At the hybrid DFT (HSE06) level, W on Hf's site in amorphous Hf2Si2O5N2 (mean over sites) (remark: this method failed its lab check in oxides; a learned potential made the glass) shows an effective correlation energy U (charge +1) of 0.75 eV and an effective correlation energy U (charge 0) of 0.91 eV.
According to hybrid DFT (HSE06), a Mn_In center in In₄₀O₆₀ glass (at.%) (arithmetic mean over sites) (remark: this method failed its lab check; a learned potential made the glass) has an effective correlation energy U (charge 0) of 1.21 eV.
According to hybrid DFT (HSE06), a Hᵢ center in Te₃₃.₃₃O₆₆.₆₇ glass (at.%) (arithmetic mean over sites) (remark: this method failed its lab check; a learned potential made the glass) has an effective correlation energy U (charge 0) of -1.09 eV.
At the hybrid DFT (HSE06) level, a Te_Si center in Si₃₃.₃₃O₆₆.₆₇ glass (at.%) (arithmetic mean over sites) (remark: this method failed its lab check; a learned potential made the glass; HSE06 spreads holes too much in silica) shows an effective correlation energy U (charge +1) of 0.97 eV and an effective correlation energy U (charge 0) of 4.66 eV.